Simulation summary

| Crystal | Space group | Functional | Spin-only magnetisation [T] |
|---|---|---|---|
| Zn₃Pt₄Fe | #51 | r2SCAN + spin-orbit coupling | 0.39 |
| InNiCoTi | #216 | r2SCAN + spin-orbit coupling | 0.41 |
| Ag₂Pt₃Ni | #164 | r2SCAN + spin-orbit coupling | 0.19 |
| CuIrNi₁₄ | #38 | r2SCAN + spin-orbit coupling | 0.71 |
| PtIrRhV | #47 | r2SCAN + spin-orbit coupling | 0.12 |
| C24H24MnN2O8 | P-1 | r2SCAN + spin-orbit coupling | 0.11 |
| GaIrRuV | #216 | r2SCAN + spin-orbit coupling | 0.22 |
| Ni₂CoB | #63 | r2SCAN + spin-orbit coupling | 0.64 |